LaAlSn2 in P4/mmm by r2SCAN -> unscreened plasma energy of the conduction electrons 6.07 eV, smallest principal Drude plasma energy ħω_p 5.72 eV, lowest plasmon excitation energy 13.48 eV, quasi-static Q_LSPR (−ε1/ε2) at 633 nm 0.89, opaque-surface solar absorptance α_sol 25 %, daylight transmittance of a 10 nm film 22 %
CrRh2Pd in R-3m by r2SCAN -> unscreened plasma energy of the conduction electrons 5.88 eV, lowest plasmon excitation energy 9.10 eV, quasi-static Q_LSPR (−ε1/ε2) at 633 nm 0.52, opaque-surface solar absorptance α_sol 25 %, daylight transmittance of a 10 nm film 13 %, interband ε2 averaged over 800–2500 nm 70
La3YCo in C2/m by r2SCAN -> unscreened plasma energy of the conduction electrons 2.30 eV, smallest principal Drude plasma energy ħω_p 2.00 eV, lowest plasmon excitation energy 10.70 eV, quasi-static Q_LSPR (−ε1/ε2) at 633 nm 0.05, opaque-surface solar absorptance α_sol 40 %, daylight transmittance of a 10 nm film 21 %
ScHfZr2N in P4/mmm by r2SCAN -> unscreened plasma energy of the conduction electrons 3.27 eV, smallest principal Drude plasma energy ħω_p 2.93 eV, lowest plasmon excitation energy 12.58 eV, opaque-surface solar absorptance α_sol 45 %, daylight transmittance of a 10 nm film 33 %, width of the energy range where the principal components of Re ε differ in sign 0.00 eV
HfRh6Zn5 in Cmmm by r2SCAN -> unscreened plasma energy of the conduction electrons 4.76 eV, smallest principal Drude plasma energy ħω_p 4.30 eV, lowest plasmon excitation energy 13.95 eV, opaque-surface solar absorptance α_sol 42 %, daylight transmittance of a 10 nm film 26 %, width of the energy range where the principal components of Re ε differ in sign 0.00 eV
D022 NbPd3 in I4/mmm by r2SCAN -> unscreened plasma energy of the conduction electrons 4.52 eV, smallest principal Drude plasma energy ħω_p 3.60 eV, lowest plasmon excitation energy 9.07 eV, interband transition threshold 0.30 eV, opaque-surface solar absorptance α_sol 43 %, daylight transmittance of a 10 nm film 14 %
Ca2Ag12Ga5 in R-3m by r2SCAN -> unscreened plasma energy of the conduction electrons 4.08 eV, smallest principal Drude plasma energy ħω_p 3.89 eV, lowest plasmon excitation energy 9.08 eV, quasi-static Q_LSPR (−ε1/ε2) at 633 nm 1.4, opaque-surface solar absorptance α_sol 24 %, daylight transmittance of a 10 nm film 31 %
V2NiSi in P4/mmm by r2SCAN -> unscreened plasma energy of the conduction electrons 4.07 eV, smallest principal Drude plasma energy ħω_p 2.93 eV, lowest plasmon excitation energy 19.78 eV, quasi-static Q_LSPR (−ε1/ε2) at 633 nm 0.13, opaque-surface solar absorptance α_sol 42 %, daylight transmittance of a 10 nm film 23 %
La2IrAgIn in P21/m by r2SCAN -> unscreened plasma energy of the conduction electrons 2.60 eV, smallest principal Drude plasma energy ħω_p 2.04 eV, lowest plasmon excitation energy 12.20 eV, opaque-surface solar absorptance α_sol 44 %, daylight transmittance of a 10 nm film 28 %, width of the energy range where the principal components of Re ε differ in sign 0.00 eV
HfNbCAs in P-6m2 by r2SCAN -> unscreened plasma energy of the conduction electrons 2.24 eV, smallest principal Drude plasma energy ħω_p 2.04 eV, lowest plasmon excitation energy 20.94 eV, quasi-static Q_LSPR (−ε1/ε2) at 633 nm 0.04, opaque-surface solar absorptance α_sol 46 %, daylight transmittance of a 10 nm film 28 %
Sr2Pt5Ga4 in Fmmm by r2SCAN -> unscreened plasma energy of the conduction electrons 3.60 eV, smallest principal Drude plasma energy ħω_p 2.22 eV, lowest plasmon excitation energy 12.77 eV, quasi-static Q_LSPR (−ε1/ε2) at 633 nm 0.64, opaque-surface solar absorptance α_sol 39 %
MgPt2Zn3Si2 in P3m1 by r2SCAN -> unscreened plasma energy of the conduction electrons 4.79 eV, smallest principal Drude plasma energy ħω_p 2.61 eV, lowest plasmon excitation energy 17.49 eV, opaque-surface solar absorptance α_sol 48 %, daylight transmittance of a 10 nm film 25 %, width of the energy range where the principal components of Re ε differ in sign 0.06 eV